Within r²SCAN, Sr3Ag2Au4 in C2/m is found to have a plasma energy of 4.39 eV, a v_F,rms of 7.84 ×10⁵ m/s, a ρλ of 20.7 ×10⁻¹⁶ Ω m², a minimum unscreened plasma frequency of 3.32 eV, a largest principal plasma frequency of 4.94 eV and a figure of merit ρλ along the optimal transport axis of 16.6 ×10⁻¹⁶ Ω m². Within r²SCAN, Ga2Ni7Sc3 in R-3m, No. 166 is found to have a plasma energy of 3.30 eV, a v_F,rms of 2.82 ×10⁵ m/s, a ρλ of 13.7 ×10⁻¹⁶ Ω m², a minimum unscreened plasma frequency of 2.59 eV, a largest principal plasma frequency of 4.40 eV and a figure of merit ρλ along the optimal transport axis of 8.18 ×10⁻¹⁶ Ω m². Within r²SCAN+rVV10, Sc2Ba2Sb2P in I4/mmm, No. 139 is found to have a plasma energy of 2.03 eV, a v_F,rms of 2.34 ×10⁵ m/s, a ρλ of 32.9 ×10⁻¹⁶ Ω m², a minimum unscreened plasma frequency of 1.26 eV, a largest principal plasma frequency of 2.33 eV and a figure of merit ρλ along the optimal transport axis of 26.7 ×10⁻¹⁶ Ω m². Zr3Se4 in P63/m, No. 176 was studied in r²SCAN+rVV10, where its plasma energy equals 1.85 eV, its v_F,rms equals 3.86 ×10⁵ m/s, its ρλ equals 57.5 ×10⁻¹⁶ Ω m², its minimum unscreened plasma frequency equals 1.63 eV, its largest principal plasma frequency equals 1.95 eV and its figure of merit ρλ along the optimal transport axis equals 52.1 ×10⁻¹⁶ Ω m². Zn3RhY in P21/m, No. 11 was studied in r²SCAN, where its plasma energy equals 3.49 eV, its v_F,rms equals 4.31 ×10⁵ m/s, its ρλ equals 18.4 ×10⁻¹⁶ Ω m², its minimum unscreened plasma frequency equals 3.08 eV, its largest principal plasma frequency equals 4.00 eV and its figure of merit ρλ along the optimal transport axis equals 14.4 ×10⁻¹⁶ Ω m². Within r²SCAN, Pd8Au2Se in Imm2 is found to have a plasma energy of 3.07 eV, a v_F,rms of 3.54 ×10⁵ m/s, a ρλ of 20.1 ×10⁻¹⁶ Ω m², a minimum unscreened plasma frequency of 2.55 eV, a largest principal plasma frequency of 3.30 eV and a figure of merit ρλ along the optimal transport axis of 17.3 ×10⁻¹⁶ Ω m². Within r²SCAN, Zr2AlAs in Amm2 is found to have a plasma energy of 2.90 eV, a v_F,rms of 4.70 ×10⁵ m/s, a ρλ of 28.8 ×10⁻¹⁶ Ω m², a minimum unscreened plasma frequency of 2.87 eV, a largest principal plasma frequency of 2.92 eV and a figure of merit ρλ along the optimal transport axis of 27.6 ×10⁻¹⁶ Ω m². Bi3SnTi12 in Pmmm, No. 47 was studied in r²SCAN, where its plasma energy equals 2.50 eV, its v_F,rms equals 2.41 ×10⁵ m/s, its ρλ equals 22.0 ×10⁻¹⁶ Ω m², its minimum unscreened plasma frequency equals 2.48 eV, its largest principal plasma frequency equals 2.50 eV and its figure of merit ρλ along the optimal transport axis equals 21.6 ×10⁻¹⁶ Ω m². Mn2Pt5In in Pbam was studied in r²SCAN, where its plasma energy equals 3.97 eV, its v_F,rms equals 5.93 ×10⁵ m/s, its ρλ equals 20.4 ×10⁻¹⁶ Ω m², its minimum unscreened plasma frequency equals 3.88 eV, its largest principal plasma frequency equals 4.04 eV and its figure of merit ρλ along the optimal transport axis equals 18.4 ×10⁻¹⁶ Ω m². Within r²SCAN, TaNi2B2 in Cmc21 is found to have a plasma energy of 3.47 eV, a v_F,rms of 3.03 ×10⁵ m/s, a ρλ of 13.4 ×10⁻¹⁶ Ω m², a minimum unscreened plasma frequency of 2.65 eV, a largest principal plasma frequency of 4.44 eV and a figure of merit ρλ along the optimal transport axis of 8.52 ×10⁻¹⁶ Ω m². Within r²SCAN, ZnTiSb in P4/nmm, No. 129 is found to have a plasma energy of 2.80 eV, a v_F,rms of 3.81 ×10⁵ m/s, a ρλ of 25.3 ×10⁻¹⁶ Ω m², a minimum unscreened plasma frequency of 2.54 eV, a largest principal plasma frequency of 2.93 eV and a figure of merit ρλ along the optimal transport axis of 23.4 ×10⁻¹⁶ Ω m². Pt4Sc7Y3 in C2/m, No. 12 was studied in r²SCAN, where its plasma energy equals 1.62 eV, its v_F,rms equals 1.42 ×10⁵ m/s, its ρλ equals 29.4 ×10⁻¹⁶ Ω m², its minimum unscreened plasma frequency equals 1.44 eV, its largest principal plasma frequency equals 1.85 eV and its figure of merit ρλ along the optimal transport axis equals 24.1 ×10⁻¹⁶ Ω m².